1. KLi₃Ca₄Cl₁₂ in #204: r2SCAN+rVV10 E_hull 52 meV atom⁻¹, cohesive energy (E_coh) 4.03 eV atom⁻¹, density ρ 2.15 g/cm³
2. Ca3Cr3(AsO4)4 in P21/c: r2SCAN+U E_hull 142 meV atom⁻¹, density ρ 3.88 g/cm³
3. CdSO₃ in #148: r2SCAN meta-GGA E_hull 110 meV atom⁻¹, cohesive energy (E_coh) 3.86 eV atom⁻¹, density ρ 4.48 g/cm³
4. EuTiSiO5 in C2/c: r2SCAN meta-GGA E_hull 0.0 meV atom⁻¹, cohesive energy (E_coh) 6.53 eV atom⁻¹, density ρ 5.31 g/cm³
5. Ca₂YSbO₆ in #7: r2SCAN meta-GGA E_hull 13 meV atom⁻¹, cohesive energy (E_coh) 5.72 eV atom⁻¹, density ρ 4.93 g/cm³, energy of formation including the spin-orbit interaction -2.928 eV atom⁻¹
6. Rb₂La₂CeO₆ in #12: r2SCAN meta-GGA E_hull 40 meV atom⁻¹, cohesive energy (E_coh) 5.79 eV atom⁻¹, density ρ 4.92 g/cm³
7. Cs₂PuBr₄F₂ in #12: r2SCAN+rVV10 E_hull 63 meV atom⁻¹, cohesive energy (E_coh) 3.89 eV atom⁻¹, density ρ 4.97 g/cm³, energy of formation including the spin-orbit interaction -2.462 eV atom⁻¹
8. MnTiO₄ in #66: r2SCAN+U E_hull 84 meV atom⁻¹, density ρ 4.22 g/cm³